Calculated properties

| Crystal | Symmetry | Theory | DMC correction to the cohesive energy [eV atom⁻¹] |
|---|---|---|---|
| alpha-quartz SiO2 | - | diffusion Monte Carlo on cohesion (with LDA's fixed nodes, against r²SCAN) | 0.05 |
| rock-salt CaTe | Fm-3m | diffusion Monte Carlo on cohesion (with LDA's fixed nodes, against r²SCAN+rVV10) | -0.23 |
| RbBSe3 | P21/c | diffusion Monte Carlo on cohesion (with LDA's fixed nodes, against r²SCAN) | 0.04 |